Computed values

* cubic ZrMg (Pm3̄m): PET-OMAD-S (machine-learned potential) cell volume V 42.22 Å³, number of atoms in the cell 2
* orthorhombic MgV₂S₄ (Pnnm): r²SCAN+rVV10 cell volume 235.3 Å³, number of atoms in the cell 14
* monoclinic PdGeS₃ (C2/m): r²SCAN+rVV10 volume of the unit cell 427.0 Å³, number of atoms in the cell 20
* monoclinic C₈H₄N₂S₂ (P2₁/c): r²SCAN+D3(BJ) unit cell volume (32 atoms) 367.8 Å³
* monoclinic Zr₄Co₄ZnAg (C2/m): PET-OMat-S (machine-learned potential) volume of the unit cell (20 atoms) 324.8 Å³
* monoclinic HgAu₂GeTe₃Se (Cm): r²SCAN+rVV10 unit cell volume (16 atoms) 466.6 Å³
* orthorhombic MgMn₂Se₃ (Cmcm): DFT-PBE unit cell volume (24 atoms) 477.4 Å³, volume per atom 19.89 Å³
* r-boron nitride: rev-vdW-DF2 unit cell volume (hexagonal axes) 53.02 Å³, number of atoms in the cell 6
* monoclinic Hf₄Zr₄C₄N (C2/m): hybrid DFT (HSE06) conventional cell volume 398.4 Å³, number of formula units Z 2
* orthorhombic silver niobate (Pbcm): r²SCAN0 unit cell volume 482.8 Å³, number of atoms in the cell 40
* rhombohedral MgCdZn₅O₇ (R3m): DFT (LDA) volume of the unit cell (hexagonal axes) 499.9 Å³, number of formula units Z 3
* triclinic InPS₃Se (P1): DFT-PBEsol cell volume V (Z = 1) 148.6 Å³
* trigonal MoSSe (P3̄m1): PBE+D3(BJ) conventional cell volume (Z = 2) 111.8 Å³, volume per atom 18.63 Å³
* monoclinic CdPbAsP (Cc): PET-OMat-S (machine-learned potential) cell volume (16 atoms) 471.8 Å³
* tetragonal Ge₅SiN₈ (I4̄): PET-MAD-S 1.6 (machine-learned potential) unit cell volume 306.1 Å³, number of formula units Z 2
* monoclinic In₃GaSe₄ (Pm): PBE+D3(BJ) cell volume 224.0 Å³, number of formula units Z 1
* TlInF6 (R-3): r²SCAN+rVV10 volume of the conventional unit cell (hexagonal axes, Z = 3) 346.3 Å³
* triclinic MgCr₂F₁₂ (P1̄): r²SCAN+U+rVV10 unit cell volume (Z = 1) 176.1 Å³
* triclinic C₁₀H₁₂CuN₄O₆ (P1̄): r²SCAN+rVV10 unit cell volume (66 atoms) 590.0 Å³, volume per atom 8.940 Å³
* trigonal Al₂NP (P3m1): MACE-MPA-0 (machine-learned potential) unit cell volume 60.80 Å³, number of atoms in the cell 4, volume per atom 15.20 Å³
* La2PdGa (Amm2): SevenNet-l3i5 (machine-learned potential) (remark: doubtful: it relaxed to a cell whose proportions differ from the given one's by over 8%) unit cell volume (8 atoms) 215.1 Å³
* trigonal TaW₂Mo₃C₆ (P3m1): DFT-PBE unit cell volume (12 atoms) 127.4 Å³
* hexagonal Zr₆BeB₁₁ (P6̄2m): DFT (r2SCAN) conventional cell volume 188.8 Å³, number of formula units Z 1
* orthorhombic PdNiSi₂ (Pmm2): r²SCAN+rVV10+SOC unit cell volume 50.79 Å³, number of formula units Z 1, volume per atom 12.70 Å³
* δ3-molybdenum mononitride: PET-OMat-S (machine-learned potential) unit cell volume 161.9 Å³, number of formula units Z 8
* Li3PS4 (Pmn21): hybrid DFT (HSE06) volume of the unit cell 315.2 Å³, number of atoms in the cell 16, volume per atom 19.70 Å³
* C12H34Cl6O14Tb2 (P-1): r²SCAN+rVV10 cell volume 643.3 Å³, number of atoms in the cell 68
* hexagonal Ti₂Ga (P6₃/mmc): revPBE+D3 unit cell volume (6 atoms) 90.78 Å³
* rhombohedral Lu₂CSe (R3̄m): DFT (r2SCAN) cell volume V (hexagonal axes, 12 atoms) 221.9 Å³, volume per atom 18.49 Å³
* rhombohedral IrCu₃H₆ (R3̄c): DFT (r2SCAN) unit cell volume (hexagonal axes) 477.0 Å³, number of formula units Z 6
* α-pentatantalum trisilicide (I4/mcm): HSE06+D3 cell volume 484.8 Å³, number of atoms in the cell 32
* trigonal PdAu₃In₆ (P3m1): DFT-PBEsol conventional cell volume (10 atoms) 221.9 Å³, volume per atom 22.19 Å³